First-principles data

r²SCAN predicts that hexagonal VTiB4 (P6/mmm) has a mean Bader basin volume (Ti) of 8.2 Å³, a mean Bader basin volume (V) of 8.1 Å³ and a mean Bader basin volume (B) of 8.1 Å³.
r2SCAN+rVV10 predicts that monoclinic AgNaCl5 (C2/c) has a mean Bader basin volume (Na) of 9.4 Å³, a mean Bader basin volume (Ag) of 20.1 Å³ and a mean Bader basin volume (Cl) of 30.3 Å³.
r²SCAN gives orthorhombic Ni2PtFe3 (Cmmm) a formation energy of -0.19 eV/atom.
r2SCAN+U shifted to the HSE06 gap predicts that orthorhombic Mn2CaO4 (Fddd) has a refractive index at 589 nm (along a) of 2.16, a refractive index at 589 nm (along b) of 2.24 and a refractive index at 589 nm (along c) of 1.88. Experimentally, Mn2CaO4 (marokite, Pbcm) has a refractive index of 2.42 (single crystal, at 589 nm, middle principal value, approximate value) and a refractive index of 2.42 (at 589 nm, middle principal value, approximate).
r²SCAN gives a randomly substituted solid solution of NbxNi1−xB (x = 0.5) (Cmcm) (remark: The cell didn't keep the structure that is given, since its atoms lie 0.28 Å (rms) from their sites, so its values are those of a distorted form) a mixing energy of 168.5 meV/atom, an interaction parameter of 1.348 eV per shared site, a density of 7.21 g/cm³ and a volume above Vegard's law of 4.4 %.
r²SCAN gives AgZr2(PO4)3 (R-3c) a bulk over shear modulus of 2.62, a longitudinal sound speed of 6.96 km/s, a transverse sound speed of 3.50 km/s, a mean sound speed of 3.93 km/s, a Debye temperature of 480 K and a minimum lattice thermal conductivity of 1.3 W/(m K).
rev-vdW-DF2 gives tetragonal Ga2TeS2 (I41md) a density of 4.27 g/cm³ and an energy above competing phases of -13 meV/atom.
r2SCAN+rVV10 predicts that C12H22N6O10 (P-1) has a distance to the next valence band of 0.00 eV.
HSE predicts that rhombohedral HfSe2 (R-3m) has a theoretical layer band gap of 1.32 eV.
r2SCAN+rVV10 gives a film of Sr2Sn(001) (Pnma) on Ca3WO6(001) (P21/c) a work of separation of 0.97 J/m², a shortest distance across of 2.44 Å and an interface dipole of -0.01 eV.
r²SCAN predicts that orthorhombic RuTaB (Pmma) has a shear modulus of 155 GPa, a Young's modulus of 399 GPa, a Poisson ratio of 0.28, a density of 13.4 g/cm³, a hydrostatic bulk modulus of 307 GPa and a universal anisotropy index of 1.3.
HSE gives a substitutional Zn atom next to a substitutional S atom in Si a net spin moment (charge +1) of 1 μB and a net spin moment (charge 0) of 0 μB.